Computed values

HSE06 hybrid DFT predicts that YSc(AsO4)2 [I-4m2] has a theoretical band gap of 5.94 eV. r2SCAN meta-GGA predicts that orthorhombic chromium uranium nitride CrU2N3 [Immm] has a theoretical band gap of 0.00 eV. HSE06 hybrid DFT predicts that monoclinic barium selenite [P21/c] has a theoretical band gap of 5.60 eV. HSE06 hybrid DFT gives CoPO4 [Cmcm] a theoretical band gap of 2.74 eV.